Calculated properties

Crystal & Space group & Theory & Result \\
\hline
MoS3 & Imma & vdW-DF-C09 & conventional cell volume (Z = 4) 296.6 Å³ \\
V3PtB4 & Pmmm & PBEsol & conventional cell volume 74.62 Å³; number of atoms in the cell 8 \\